Calculated properties

a hydrogen-like model (on r2SCAN+rVV10's band mass) run on tetragonal BeGeSb2 (#122), Na_i (remark: a hydrogen-like estimate) finished: donor depth below E_c = 0.02 eV, depth of the defect's deepest level from the nearer band edge = 0.02 eV